At the r2SCAN level, Na2YCdF8 (space group Pmmm, No. 47) shows an E_hull of 56 meV atom⁻¹, a cohesive energy of 4.27 eV per atom, a Fermi-level density of states of 0.62 per eV per atom, an unenhanced Sommerfeld coefficient γ of 17.4 mJ/(mol K²) and a volumetric mass density of 4.28 g/cm3.
At the r2SCAN+rVV10 level, La3Sb2Se (space group P-3m1, No. 164) shows an E_hull of 6 meV atom⁻¹, a cohesive energy of 5.27 eV per atom, a Fermi-level density of states of 0.34 per eV per atom, an unenhanced Sommerfeld coefficient γ of 4.80 mJ/(mol K²), a volumetric mass density of 6.29 g/cm3 and a ΔHf (incl. SOC) of -1.780 eV per atom.
According to r2SCAN, Nb2PdSn (space group P21/m) has an E_hull of 41 meV atom⁻¹, a cohesive energy of 5.35 eV per atom, a Fermi-level density of states of 0.55 per eV per atom, an unenhanced Sommerfeld coefficient γ of 5.16 mJ/(mol K²), a volumetric mass density of 9.36 g/cm3 and a ΔHf (incl. SOC) of -0.288 eV per atom.
At the r2SCAN level, BaCO3 (space group Pmmn) shows a heat capacity at constant volume (50 K) of 24.0 J/(mol K), a heat capacity at constant volume (100 K) of 50.0 J/(mol K), a heat capacity at constant volume (200 K) of 70.5 J/(mol K), a heat capacity at constant volume (298 K) of 82.5 J/(mol K), a heat capacity at constant volume (600 K) of 104.5 J/(mol K) and a heat capacity at constant volume (1000 K) of 115.5 J/(mol K). Experimentally, BaCO3 (witherite, Pnma) has a heat capacity of 85.4 J/(mol K) (298 K).
At the r2SCAN, quasi-harmonic to first order, at constant pressure, with the electrons' part, if any level, Y2WO6 (yttrium oxytungstate) (space group P2_12_12_1, No. 19) shows a Cp(300 K) from r2SCAN of 173.7 J/(mol K).
According to r2SCAN, Pd2Au6Sn (space group P4_2/mnm, No. 136) has an E_hull of 32 meV atom⁻¹, a cohesive energy of 3.70 eV per atom, a Fermi-level density of states of 0.35 per eV per atom, an unenhanced Sommerfeld coefficient γ of 7.47 mJ/(mol K²), a volumetric mass density of 16.09 g/cm3 and a ΔHf (incl. SOC) of -0.144 eV per atom.
At the r2SCAN level, NbV5Ga6 (space group P2/m, No. 10) shows an E_hull of 42 meV atom⁻¹, a cohesive energy of 4.18 eV per atom, a Fermi-level density of states of 0.51 per eV per atom, an unenhanced Sommerfeld coefficient γ of 14.3 mJ/(mol K²) and a volumetric mass density of 7.20 g/cm3.
At the r2SCAN level, Ag2GaBS4 (space group I-4, No. 82) shows a softest optical mode frequency at q = 0 (negative if unstable) of 32.48 cm^-1, an orientation-averaged linear thermal expansion coefficient αL(300 K) of 7.411 10⁻⁶/K, a Grüneisen constant γ at room temperature of 0.943, a heat capacity at constant pressure (300 K) of 172.16 J/(mol K) and a S(298.15 K) of 239.28 J/(mol K).
At the r2SCAN, harmonic level, Fe4Pt (space group I4/m) shows a r2SCAN first phonon gap ω_top/ω_bottom (no gap = 1) of 1, a vibrational zero-point energy at the r²SCAN level of 37.3 meV atom⁻¹ and a vibrational contribution to the entropy at 298 K using the r²SCAN functional of 142.5 J/(mol K).
At the a learned potential, quasi-harmonic to first order, at constant pressure, without any electrons' part, on a structure that the potential relaxed and DFT didn't level, chalcopyrite copper aluminum disulfide (CuAlS2) shows a heat capacity at constant pressure at 300 K by a learned potential of 86.4 J/(mol K).
According to r2SCAN+U, La2CuRhO6 (space group P-1, No. 2) has an E_hull of 17 meV atom⁻¹, a Fermi-level density of states of 0.12 per eV per atom, an unenhanced Sommerfeld coefficient γ of 2.9 mJ/(mol K²) and a volumetric mass density of 7.29 g/cm3.
According to r2SCAN, Y2Pt4CuSi3 (space group P-4m2, No. 115) has an E_hull of 8 meV atom⁻¹, a cohesive energy of 5.96 eV per atom, a Fermi-level density of states of 0.42 per eV per atom, an unenhanced Sommerfeld coefficient γ of 9.9 mJ/(mol K²), a volumetric mass density of 10.69 g/cm3 and a ΔHf (incl. SOC) of -1.060 eV per atom.
At the r2SCAN+rVV10 level, La2Pt2Te (space group I4/mmm) shows an E_hull of 116 meV atom⁻¹, a cohesive energy of 5.95 eV per atom, a Fermi-level density of states of 0.49 per eV per atom, an unenhanced Sommerfeld coefficient γ of 5.80 mJ/(mol K²), a volumetric mass density of 10.03 g/cm3 and a ΔHf (incl. SOC) of -1.282 eV per atom.
At the PBEsol+DMFT level, PdNiSn2 (space group P4mm) shows a γel of 3.716 mJ/(mol K²).
At the PBEsol+DMFT level, a free-standing 2D crystal of ZrV2Te6 (space group C2/m, No. 12) (1 ML) (remark: doubtful: the cells may differ in a second way, such as a distortion that only some of them made, so their differences needn't come from the stated change) shows a γel of 72.000 mJ/(mol K²).
At the PBEsol+DMFT level, Co2NbSi2 (space group Fmmm, No. 69) shows a γel of 6.640 mJ/(mol K²).
According to r2SCAN, NbPd2Au (space group Pm, No. 6) has an E_hull of 25 meV atom⁻¹, a cohesive energy of 4.86 eV per atom, a Fermi-level density of states of 0.57 per eV per atom, an unenhanced Sommerfeld coefficient γ of 5.32 mJ/(mol K²), a volumetric mass density of 13.09 g/cm3 and a ΔHf (incl. SOC) of -0.356 eV per atom.
According to r2SCAN, WMo3 (space group R-3m, No. 166) has a heat capacity at constant volume (50 K) of 17.2 J/(mol K), a heat capacity at constant volume (100 K) of 56.4 J/(mol K), a heat capacity at constant volume (200 K) of 85.2 J/(mol K), a heat capacity at constant volume (298 K) of 92.8 J/(mol K), a heat capacity at constant volume (600 K) of 98.0 J/(mol K) and a heat capacity at constant volume (1000 K) of 99.2 J/(mol K).
At the r2SCAN level, HfNi15 (space group P4/mmm, No. 123) shows an E_hull of 42 meV atom⁻¹, a cohesive energy of 4.84 eV per atom, a Fermi-level density of states of 1.12 per eV per atom, an unenhanced Sommerfeld coefficient γ of 42.2 mJ/(mol K²), a volumetric mass density of 9.92 g/cm3 and a ΔHf (incl. SOC) of -0.084 eV per atom.
At the r2SCAN level, YCu2Ge (space group Cmcm, No. 63) shows an E_hull of 114 meV atom⁻¹, a cohesive energy of 4.41 eV per atom, a Fermi-level density of states of 0.46 per eV per atom, an unenhanced Sommerfeld coefficient γ of 4.32 mJ/(mol K²) and a volumetric mass density of 7.15 g/cm3.
According to PBEsol+DMFT, AuPd2 (space group Immm) has a γel of 10.314 mJ/(mol K²).
According to PBEsol+DMFT, MoAl5 (space group P-62m, No. 189) has a γel of 8.658 mJ/(mol K²).
At the r2SCAN, harmonic level, TlCu2SbS4 (space group Ama2, No. 40) (element: Tl) shows a r2SCAN first phonon gap ω_top/ω_bottom (no gap = 1) of 1.12, a vibrational zero-point energy at the r²SCAN level of 29.7 meV atom⁻¹, a vibrational contribution to the entropy at 298 K using the r²SCAN functional of 309.6 J/(mol K), an average vibrational frequency of Tl (r2SCAN) of 40 cm^-1, a r²SCAN average force constant of thallium of 23 N/m and an RMS displacement of Tl along one axis at 0 K (r2SCAN) of 0.048 Å.
At the r2SCAN+rVV10 level, La4SiAs2S (space group P2/m, No. 10) shows an E_hull of 46 meV atom⁻¹, a cohesive energy of 5.58 eV per atom, a Fermi-level density of states of 0.13 per eV per atom, an unenhanced Sommerfeld coefficient γ of 2.40 mJ/(mol K²) and a volumetric mass density of 5.54 g/cm3.
At the r2SCAN level, Ba4Po3O10 (space group I4/mmm, No. 139) shows an E_hull of 16 meV atom⁻¹, a cohesive energy of 4.58 eV per atom, a Fermi-level density of states of 0.002 per eV per atom, an unenhanced Sommerfeld coefficient γ of 0.09 mJ/(mol K²), a volumetric mass density of 7.30 g/cm3 and a ΔHf (incl. SOC) of -1.934 eV per atom.
According to r2SCAN, ScPdAu (space group I4mm, No. 107) has an E_hull of 21 meV atom⁻¹, a cohesive energy of 4.72 eV per atom, a Fermi-level density of states of 0.54 per eV per atom, an unenhanced Sommerfeld coefficient γ of 3.84 mJ/(mol K²), a volumetric mass density of 10.98 g/cm3 and a ΔHf (incl. SOC) of -0.880 eV per atom.
According to r2SCAN+rVV10, BaAg2SiSe2S2 (space group C2, No. 5) has a heat capacity at constant volume (50 K) of 83.2 J/(mol K), a heat capacity at constant volume (100 K) of 132.0 J/(mol K), a heat capacity at constant volume (200 K) of 170.4 J/(mol K), a heat capacity at constant volume (298 K) of 184.0 J/(mol K), a heat capacity at constant volume (600 K) of 195.2 J/(mol K) and a heat capacity at constant volume (1000 K) of 197.6 J/(mol K).
According to r2SCAN, Nb2WPd (space group Cmmm, No. 65) has an E_hull of 26 meV atom⁻¹, a cohesive energy of 6.41 eV per atom, a Fermi-level density of states of 0.54 per eV per atom, an unenhanced Sommerfeld coefficient γ of 5.12 mJ/(mol K²), a volumetric mass density of 11.99 g/cm3 and a ΔHf (incl. SOC) of -0.168 eV per atom.
At the r2SCAN level, Li3Rh2Zn (space group Fddd, No. 70) shows an E_hull of 27 meV atom⁻¹, a cohesive energy of 3.09 eV per atom, a Fermi-level density of states of 0.38 per eV per atom, an unenhanced Sommerfeld coefficient γ of 5.40 mJ/(mol K²) and a volumetric mass density of 6.06 g/cm3.
According to r2SCAN, Ti2PtAuAl2 (space group P-6m2) has an E_hull of 0.0 meV atom⁻¹, a cohesive energy of 5.05 eV per atom, a Fermi-level density of states of 0.43 per eV per atom, an unenhanced Sommerfeld coefficient γ of 6.06 mJ/(mol K²), a volumetric mass density of 9.44 g/cm3 and a ΔHf (incl. SOC) of -0.788 eV per atom.
According to r2SCAN, LiBa2OsN4 (space group P2_1/m, No. 11) has an E_hull of 0.0 meV atom⁻¹, a cohesive energy of 4.79 eV per atom, a Fermi-level density of states of 0.30 per eV per atom, an unenhanced Sommerfeld coefficient γ of 5.68 mJ/(mol K²), a volumetric mass density of 6.37 g/cm3 and a ΔHf (incl. SOC) of -0.672 eV per atom.
According to r2SCAN, Ca11Zn4In9 (space group Cmmm, No. 65) has an E_hull of 38 meV atom⁻¹, a cohesive energy of 2.58 eV per atom, a Fermi-level density of states of 0.44 per eV per atom, an unenhanced Sommerfeld coefficient γ of 25.0 mJ/(mol K²) and a volumetric mass density of 4.57 g/cm3.